Computed values

cubic LaPt4Hg [F-43m], (1 1 0) surface plane
functional: DFT (LDA)
work function: 4.64 eV

Fe2NiPt [P4/mmm]
functional: EAM (force field)
mixing energy relative to FePt and FeNi in the P4/mmm structure: -12.74 meV/atom